crystal  symmetry  system  method  remark  result
tetragonal ScWRu2  P4/mmm  -  r2SCAN  -  average net Bader charge per Sc atom 1.50 e; average net Bader charge per W atom 0.69 e; average net Bader charge per Ru atom -1.10 e
CaMn2C2  I4/mmm  -  r2SCAN  -  magnetization M 0.0 μB per atom
Sc8RuSn2  Immm  -  r2SCAN  -  principal component of the electric field gradient at the ruthenium site -13.8 ×10²¹ V/m²; ηQ(Ru) 0.29; magnitude of e²qQ/h at the Ru site 154 MHz; highest-frequency Ru NQR line 45.4 MHz; principal component of the electric field gradient at the tin site -3.58 ×10²¹ V/m²; ηQ(Sn) 0.53
orthorhombic Li2In(110) slab  Cmcm  top layer Li, then Li and In  r2SCAN  -  vacuum work function 2.8 eV
orthorhombic RhPt3In  Cmcm  -  r2SCAN  -  magnitude of the Rh spin magnetic moment with spin-orbit coupling 0.33 μB; magnitude of the Pt spin magnetic moment with spin-orbit coupling 0.07 μB
orthorhombic Zr3Ir2Cu  Cmmm  -  r2SCAN  -  formation energy from the elements -0.7 eV/atom
rhombohedral BaPtF  R-3m  CB electrons  r2SCAN + spin-orbit coupling  The undoped crystal's own electrons and holes change the coefficient by 10 μV/K or more up to 10¹⁸ per cm³ at 600 K and up to 10¹⁹ at 900 K, and the second set's often at heavier doping and lower temperature too. Those values hang on the gap, and on giving electrons and holes the same relaxation time. r2SCAN usually makes a gap too narrow. HSE06 gives these bands a gap of 0.75 eV  900 K Seebeck coefficient when doped to 1e+18 carriers per cubic centimeter -210 uV/K; 900 K Seebeck coefficient when doped to 1e+19 carriers per cubic centimeter -228 uV/K; 900 K Seebeck coefficient when doped to 1e+20 carriers per cubic centimeter -143 uV/K
RbTbSe2(10-14)/rhombohedral Al2O3(0001) junction  -  -  r2SCAN+rVV10 with HSE06 band edges  4f levels left out  valence band offset (RbTbSe2 relative to Al2O3) 2.53 eV; conduction band offset (RbTbSe2 relative to Al2O3) -3.13 eV
C30H30N2O16Y2  P-1  -  r2SCAN+rVV10  -  elastic constant C44 10.8 GPa; elastic constant C55 16.5 GPa; elastic constant C66 18.5 GPa; elastic constant C14 0.3 GPa; elastic constant C15 -2.6 GPa; elastic constant C16 -13.3 GPa
Ba2CaWO6(112)/InP(110)  -  -  r2SCAN+rVV10  -  work of separation per unit area 0.878 J/m^2; minimum atom–atom distance between film and substrate 2.12 Å; interface dipole potential -1.18 eV
orthorhombic Tm3Pt2Ga9  Immm  -  r2SCAN  -  modulus of rigidity (G) 58.6 GPa; modulus of elasticity in tension 148 GPa; Poisson's ratio 0.26; crystal density 10.1 g cm⁻³; inverse volume compressibility 101 GPa; elastic anisotropy (universal index) 0.53
monoclinic Ni2Co3O8(001) slab  C2/m  -  r2SCAN  -  vacuum work function 5.4 eV
Ti5Fe4In  P4/mmm  -  r2SCAN  -  crystal density 6.52 g cm⁻³
hexagonal Ti6PtAs2  P-62m  -  r2SCAN  -  electronic density of states N(EF) with SO coupling 0.72 per eV per atom
Ba2YAlO5  P21/c  -  r2SCAN  -  principal component of the electric field gradient at the yttrium site 10.1 ×10²¹ V/m²; ηQ(Y) 0.28; principal component of the electric field gradient at the aluminum site -1.16 ×10²¹ V/m²; ηQ(Al) 0.57; magnitude of e²qQ/h at the Al site 4.10 MHz; highest-frequency Al NQR line 1.16 MHz
monoclinic CaCu6HgW8O32  C2  -  r2SCAN+U  the magnetic order is undecided  site magnetic moment (max.) 0.75 μB; saturation magnetization 0.04 T; energy of the lowest non-ferromagnetic order relative to the ferromagnetic state -3 meV per magnetic atom
tetragonal Li2TlAsS4  I-42m  -  LDA  -  Voigt–Reuss–Hill shear modulus 14.01 GPa; aggregate Young's modulus Y (VRH) 37.28 GPa; stiffness matrix element C11 71.29 GPa; stiffness matrix element C12 38.86 GPa; stiffness matrix element C13 21.66 GPa; stiffness matrix element C33 42.58 GPa
trigonal Li2ReCl6  P-31m  with the lattice vectors of Li2ReBr6  rVV10  -  bulk modulus B0 4 GPa
tetragonal Cu4Au4Ga  I4/mmm  -  r2SCAN  -  electron occupation of the 4p subshell per gallium atom 2.5; normalized first moment of the occupied Ga 4p projected density of states about EF -4.62 eV
cubic Sc3GaN  Pm-3m  -  r2SCAN  -  bulk modulus B0 119 GPa
monoclinic C3FBrTe3  P21/c  under an applied pressure of 4 GPa  HSE06+D3  -  theoretical lowest direct bandgap 1.422 eV
hexagonal Ru5Pt  P-62m  point defect Au_Ru (next to 3 Pt and 9 Ru), 1 out of 30  HSE06  -  substitution energy 1.8 eV
hexagonal PtAg15  P-6m2  neutral point defect V_Ag (site 1 of 5), 32-atom host supercell, Ag-rich regime  HSE06  doubtful: it includes the strain energy of another functional's geometry  formation enthalpy 0.6 eV
tetragonal Al2CS  I-42d  point defect Co_Al  r2SCAN with HSE06 band edges  -  number of unpaired electrons (q = 0) 4; number of unpaired electrons (q = -1) 3